Simulation summary

Calculations on Sr2SbI3 (space group C2/m) with rev-vdW-DF2 yield a volume of 45.6 Å³/atom. With r²SCAN, we obtain for monoclinic Li2S4SiZn (space group Pc, #7) a net moment of 0.00 μB/atom. Calculations on orthorhombic AlSiZr2 (space group Amm2, #38) with r²SCAN yield a density of 5.25 g/cm³, an energy above competing phases of 25 meV/atom, a cohesive energy of 5.69 eV/atom and a states at Fermi level of 0.48 per eV per atom. Calculations on monoclinic Ca2Ni2Sm (space group C2/m, #12) with GGA-PBEsol yield an energy of formation of -0.18 eV/atom. Calculations on beta-ClCo2H3O3 with PBEsol+DMFT at 600 K yield a magnetic ions' share of the states at the poorer edge of the gap by DMFT, taken as 0 if there is no gap or a wide band sets it of 81 % and a mean lasting moment of the Co atoms by DMFT of 2.9 μB. Calculations on rhombohedral Ba2N (space group R-3m, #166) with r²SCAN yield an energy of formation of -0.59 eV/atom. Calculations on Ga substituting for Sn in SnSiGe2 (space group R3m) (1 in 7) with GGA-PBE (remark: doubtful: it includes the strain energy of another functional's geometry) yield a substitution energy of -0.23 eV. Calculations on tetragonal C2SiTi (space group P-4m2, #115) (biaxially strained by +2% in the (110) plane, cell otherwise fixed) with GGA-PBEsol yield a calculated band gap of 0.32 eV. With r²SCAN, we obtain for rock-salt NaF (space group Fm-3m) an electronic permittivity of 1.82, a lowest optical vibration of 262 cm⁻¹, a highest vibration at Γ, with the longitudinal shift of 420 cm⁻¹ and a frequency of Na with the other atoms held of 217 cm⁻¹. In experiments on it, the electronic permittivity is 1.7 (square of refractive index). With PW91, we obtain for rhombohedral Al3GaInN5 (space group R3m, #160) a hole mass (harmonic mean over directions) of 0.676 m_e. With GGA-PBEsol, we obtain for CuAu-ordered Ga0.5Al0.5As (space group P-4m2, #115) a longitudinal speed of sound in a polycrystal of 5.293 km/s, a transverse speed of sound in a polycrystal of 3.028 km/s and an elastic Debye temperature of 353.0 K. With r²SCAN+rVV10, we obtain for KNa2PO4 (space group I-42m) a volume of 13.6 Å³/atom. Calculations on rhombohedral AuLuO2 (space group R-3m, #166) with r²SCAN yield a static permittivity of 11.3. Calculations on monoclinic Te3Y2 (space group C2/m, #12) with r²SCAN+rVV10 yield a calculated band gap of 0.00 eV. With r²SCAN, we obtain for tetragonal MgRuSc2 (space group P4/mmm, #123) a density of 4.42 g/cm³, an energy above competing phases of -19 meV/atom, a cohesive energy of 4.44 eV/atom and a states at Fermi level of 0.41 per eV per atom. Calculations on orthorhombic AlCu (space group Pmmn, #59) (in the PtCu lattice) with GGA-PBEsol yield a density of states within about 0.2 eV of the Fermi level of 0.257 states/eV per atom, a mean Fermi velocity of 9.031 10⁵ m/s, a Drude plasma energy (mean over directions) of 6.990 eV and a resistivity times mean free path, ρλ (mean over directions) of 10.27 10⁻¹⁶ Ω m².